Calculated properties

Calculations on Al migration by the vacancy mechanism in SiC (space group P63mc) (4H, on Si's site, paired with a vacancy of Si, charge -1, unpaired electrons: 2) with r2SCAN yield a migration barrier within the (0 0 1) plane of 4.77 eV, a highest TS energy among impurity hops of 3.68 eV and an Em (3D, upper bound) of 5.17 eV.